Compound & Space group & System & Method & Result \\
\hline
orthorhombic Cr$_{5}$MnRh$_{6}$ intermetallic & Cmmm, No. 65 & - & r2SCAN meta-GGA & energy above hull 0.0 meV/atom; cohesive energy 4.64 eV/atom; states at Fermi level 0.97 per eV per atom; unenhanced Sommerfeld coefficient 27.5 mJ/(mol K²); density 9.48 g/cm³ \\
cubic V$_{3}$Cr intermetallic & Fm$\bar{3}$m, No. 225 & - & GGA-PBEsol & mean linear thermal expansion coefficient at 300 K 7.616 10⁻⁶/K; mean Grüneisen parameter at 300 K 1.571; heat capacity at constant pressure at 300 K 95.32 J/(mol K); entropy at 298.15 K 106.44 J/(mol K) \\
orthorhombic Ti$_{6}$Co$_{5}$Zn intermetallic & Immm, No. 71 & - & r2SCAN meta-GGA & energy above hull 32 meV/atom; cohesive energy 4.79 eV/atom; states at Fermi level 0.59 per eV per atom; unenhanced Sommerfeld coefficient 16.7 mJ/(mol K²); density 6.54 g/cm³ \\
cubic SrLaMg$_{2}$ intermetallic & Fm$\bar{3}$m, No. 225 & - & r2SCAN meta-GGA & energy above hull 51 meV/atom; cohesive energy 2.35 eV/atom; states at Fermi level 0.91 per eV per atom; unenhanced Sommerfeld coefficient 8.56 mJ/(mol K²); density 3.36 g/cm³ \\
rhombohedral Sr$_{2}$STe & R$\bar{3}$m, No. 166 & - & GGA-PBEsol & entropy at 298.15 K 160.24 J/(mol K) \\
orthorhombic titanium chromium germanide Ti$_{4}$Cr$_{2}$Ge$_{5}$ & Ibam, No. 72 & double counting: fixed, bands: r2scan, kelvin: 600 & r²SCAN+DMFT at 600 K with a fixed double counting & magnetic ions' share of the states at the poorer edge of the gap by DMFT, taken as 0 if there is no gap or a wide band sets it 0.00 %; electronic heat capacity coefficient by DMFT 22.2 mJ/(mol K²) \\
cubic PdPtCuZn intermetallic & F$\bar{4}$3m, No. 216 & - & r2SCAN meta-GGA & energy above hull 0.0 meV/atom; cohesive energy 4.22 eV/atom; states at Fermi level 0.17 per eV per atom; unenhanced Sommerfeld coefficient 1.56 mJ/(mol K²); density 13.14 g/cm³; formation energy with spin-orbit coupling -0.415 eV/atom \\
orthorhombic yttrium silver silicide Y$_{2}$Ag$_{3}$Si & Fmmm, No. 69 & - & r2SCAN meta-GGA & energy above hull 87 meV/atom; cohesive energy 3.98 eV/atom; states at Fermi level 0.57 per eV per atom; unenhanced Sommerfeld coefficient 8.10 mJ/(mol K²); density 6.86 g/cm³ \\